{"compound": "CrMoO₆", "space_group": "P4/mmm", "method": "r2SCAN", "cell volume [Å³]": 101.7, "number of atoms in the cell": 8}
{"compound": "HgGaS₂Cl", "space_group": "I-4", "method": "r2SCAN+rVV10", "cell volume (40 atoms) [Å³]": 985.6}
{"compound": "népouite (Ni₃Si₂O₅(OH)₄)", "space_group": "P31m", "method": "r2SCAN+rVV10", "cell volume [Å³]": 173.0, "number of atoms in the cell": 18, "volume per atom [Å³]": 9.610}
{"compound": "IrGaGe₂", "space_group": "Cmcm", "method": "SevenNet-0 (machine-learned potential)", "cell volume (Z = 4) [Å³]": 274.0}
{"compound": "SrCaHf2O6", "space_group": "P4/mmm", "method": "MACE-MPA-0+D3(BJ) (machine-learned potential)", "cell volume [Å³]": 137.9, "number of formula units Z": 1, "volume per atom [Å³]": 13.79}
{"compound": "CdHgS₂", "space_group": "P4/mmm", "method": "PBEsol", "cell volume [Å³]": 80.36, "number of formula units Z": 1}
{"compound": "ordered Sn₀.₅Ge₀.₅O₂", "space_group": "C2/m", "method": "r2SCAN", "cell volume [Å³]": 487.2, "number of atoms in the cell": 24}
{"compound": "rock-salt PbSe", "method": "HSE06", "cell volume (8 atoms) [Å³]": 235.1, "volume per atom [Å³]": 29.38}
{"compound": "AgBiTe2", "space_group": "R-3m", "method": "PET-OMAD-S (machine-learned potential)", "cell volume (hexagonal axes, 12 atoms) [Å³]": 337.8}
{"compound": "CuCd₂BO₄", "space_group": "I-42m", "method": "HSE06", "cell volume (16 atoms) [Å³]": 189.0}
{"compound": "Ag2SnPbI6", "space_group": "P4/m", "method": "PBE", "cell volume (Z = 1) [Å³]": 436.8, "volume per atom [Å³]": 43.68}
{"compound": "LaCo₃Rh₂", "space_group": "Cmmm", "method": "MACE-MPA-0 (machine-learned potential)", "cell volume [Å³]": 191.7, "number of formula units Z": 2}
{"compound": "Hg₂MgSTe₂", "space_group": "I-4m2", "method": "r2SCAN", "cell volume [Å³]": 379.5, "number of atoms in the cell": 12, "volume per atom [Å³]": 31.62}
{"compound": "Zr₇Ni₆", "space_group": "R-3m", "method": "r2SCAN", "cell volume (hexagonal axes, Z = 3) [Å³]": 641.0}
{"compound": "Hf4ZnSnC2", "space_group": "P-6m2", "method": "PBEsol", "cell volume [Å³]": 131.8, "number of formula units Z": 1}
{"compound": "SrZrZn₆Ge₃", "space_group": "P-6", "method": "PBEsol", "cell volume (11 atoms) [Å³]": 193.2}
{"compound": "MgTe", "space_group": "P4₂/mnm", "method": "PBEsol", "cell volume (8 atoms) [Å³]": 278.3, "volume per atom [Å³]": 34.79}
{"compound": "SnGe₂C", "space_group": "R3m", "method": "AM05", "cell volume (hexagonal axes, 12 atoms) [Å³]": 233.6}
{"compound": "BaBiO3", "space_group": "Pm-3m", "method": "r2SCAN", "cell volume (5 atoms) [Å³]": 83.72}
{"compound": "rhombohedral NdOF", "method": "PET-OMat-S+D3(BJ) (machine-learned potential)", "cell volume (hexagonal axes, 18 atoms) [Å³]": 268.7}
{"compound": "Ta2NbWS8", "space_group": "P-1", "method": "PBEsol", "cell volume [Å³]": 231.3, "number of formula units Z": 1}
{"compound": "AlN", "method": "PBEsol, at 300 K with vibrations, on the crystal relaxed again in that", "cell volume [Å³]": 42.24, "number of formula units Z": 2}
{"compound": "Ta₂VCrNi₂", "space_group": "Amm2", "method": "PBE", "cell volume (24 atoms) [Å³]": 327.6}
{"compound": "LaMg₂Pd₂Sn₂", "space_group": "R-3m", "method": "r2SCAN", "cell volume (hexagonal axes) [Å³]": 462.4, "number of formula units Z": 3}
{"compound": "ScZrF₇", "space_group": "Cmcm", "method": "r2SCAN+rVV10", "cell volume [Å³]": 556.6, "number of formula units Z": 4, "volume per atom [Å³]": 15.46}
{"compound": "CsCl-type ScAl", "method": "HSEsol", "cell volume (Z = 1) [Å³]": 37.32}
{"compound": "IrGa₄Al", "space_group": "I4/mcm", "method": "r2SCAN", "cell volume [Å³]": 398.4, "number of formula units Z": 4}
{"compound": "Bi₂HgO₂Se₂", "space_group": "C2/m", "method": "HSE06+D3", "cell volume (14 atoms) [Å³]": 286.2}
{"compound": "Ho₂CF₂", "space_group": "P-3m1", "method": "rev-vdW-DF2", "cell volume [Å³]": 71.90, "number of formula units Z": 1}
{"compound": "HfNbRuCu", "space_group": "Pmmm", "method": "PBEsol", "cell volume (4 atoms) [Å³]": 63.22}
{"compound": "SrCa3Ga4", "space_group": "P4/mmm", "method": "r2SCAN", "cell volume [Å³]": 204.0, "number of atoms in the cell": 8}
{"compound": "Nb₄MoWC₂N₄", "space_group": "Cm", "method": "r2SCAN+SOC", "cell volume [Å³]": 258.6, "number of formula units Z": 2}